Calculated properties

PbTl₂HgBr₄ in No. 12, biaxial ε_∥ = -0.5%, (100) plane by r²SCAN → electron band mass 0.35 m_e
SnRbPO₄ in No. 11 by r²SCAN → NN P–O separation 1.51 Å, NN Sn–O separation 2.11 Å, NN Rb–O separation 2.83 Å
AlPd₂Zr₂ in No. 15 by r²SCAN → interband ε_2 at 3 eV 12, interband ε_2 at 5 eV 8.0
ScTiInAl in I4/mmm, on the lattice of ZrScInAl by PBEsol+DMFT → maximum dynamically screened moment of a d shell in the paramagnetic state 0.952 μ_B, largest unscreened (instantaneous) d-shell local moment 1.829 μ_B, QP mass enhancement 1.950